Simulation summary

CNTi3 [R3m, No. 160] by r2SCAN+rVV10 => unit cell volume (hexagonal axes, Z = 3) 172.5 Å³
CsCe2US8 [P-1] by r2SCAN+rVV10 => cell volume V (Z = 1) 341.8 Å³, volume per atom 28.48 Å³
Au3SiY2 [Pmm2, No. 25] by DFT (PBEsol) => unit cell volume (6 atoms) 121.6 Å³, volume per atom 20.27 Å³
CuInSb [P3m1, No. 156] by OFR2 => volume of the unit cell (3 atoms) 66.02 Å³
Ga3P2Sb [P3m1, No. 156] by PET-OMAD-S (machine-learned potential) => unit cell volume 136.0 Å³, number of formula units Z 1
Pd2SnTh2 [P4/mbm, No. 127] by DFT (r2SCAN) => unit cell volume 239.7 Å³, number of atoms in the cell 10
Cu4SnTe4 [R3m, No. 160] by r2SCAN+rVV10 => volume of the conventional unit cell (hexagonal axes) 682.8 Å³, number of formula units Z 3
ordered Ta0.5Nb0.5C [Imm2, No. 44] by SevenNet-0 (machine-learned potential) => unit cell volume (8 atoms) 93.96 Å³
NNbPTa2 [Cmcm, No. 63] by DFT (r2SCAN) => unit-cell volume 273.0 Å³, number of atoms in the cell 20
Ga2Al2BSb5 [R3m] by DFT (PBEsol) => volume of the unit cell (hexagonal axes) 798.7 Å³, number of atoms in the cell 30
Au2Pd2SbSn [I4mm, No. 107] by SOGGA11 => volume of the unit cell (Z = 2) 232.5 Å³, volume per atom 19.37 Å³
Cu2Ga3Mg [Immm, No. 71] by DFT (r2SCAN) => cell volume 372.7 Å³, number of atoms in the cell 24
TbNi4B [P6/mmm] by DFT (PBE) => unit-cell volume (Z = 2) 148.7 Å³, volume per atom 12.39 Å³
Al4Ca2Ga3Pd [P-4m2, No. 115] by WC => cell volume 194.6 Å³, number of formula units Z 1
PtTb2Zn [Fm-3m, No. 225] by DFT (r2SCAN) => cell volume V (Z = 4) 347.4 Å³
Cu2MnIn [Fm-3m] by DFT (PBEsol) => cell volume V 226.2 Å³, number of atoms in the cell 16
Pt12CuSn3 [P4/mmm] by DFT (r2SCAN) => volume of the conventional unit cell (Z = 1) 253.4 Å³, volume per atom 15.84 Å³
Cd2Pd2Sc [C2/m, No. 12] by DFT (r2SCAN) => unit-cell volume (Z = 2) 178.8 Å³
body-centered cubic Ta by MACE-MPA-0 (machine-learned potential) => unit cell volume (2 atoms) 36.55 Å³
In [C2/m, No. 12] by DFT (PBE) => volume of the conventional unit cell (2 atoms) 55.15 Å³, volume per atom 27.58 Å³
Au [Fm-3m, No. 225] by rVV10 => unit cell volume (4 atoms) 74.20 Å³, volume per atom 18.55 Å³
ordered Si0.25Ge0.75 [Cm, No. 8] by MACE-MPA-0 (machine-learned potential) => volume of the unit cell 540.2 Å³, number of atoms in the cell 24, volume per atom 22.51 Å³
Ge2S2SeSn [P3m1, No. 156] by DFT (r2SCAN) (remark: doubtful: it relaxed to a cell whose proportions differ from the given one's by over 8%) => volume of the conventional unit cell 142.7 Å³, number of formula units Z 1
HfTiMo2Si8 [P2] by rev-vdW-DF2 => unit cell volume 173.2 Å³, number of atoms in the cell 12
NiSi2Ti [P4/mmm, No. 123] by DFT (PBE) => cell volume V 51.45 Å³, number of atoms in the cell 4
WCoPt [Imm2] by DFT (r2SCAN) => unit cell volume 81.84 Å³, number of atoms in the cell 6
CuZr [Cm, No. 8] by DFT (r2SCAN) => cell volume 277.9 Å³, number of formula units Z 8
IrCo [Pm-3m] by hybrid DFT (HSE06) (remark: not the ground state) => conventional cell volume 26.62 Å³, number of atoms in the cell 2
RuO2 [P42/mnm] by vdW-DF2 => unit cell volume 67.92 Å³, number of formula units Z 2
Sc4LiCu2Zn [R-3m] by DFT (r2SCAN) => cell volume V (hexagonal axes) 432.5 Å³, number of atoms in the cell 24, volume per atom 18.02 Å³
MgScRh [I4mm] by optPBE-vdW => cell volume V (Z = 2) 112.1 Å³
CoSi2Zr2 [Immm, No. 71] by r2SCAN+rVV10 => cell volume 157.1 Å³, number of atoms in the cell 10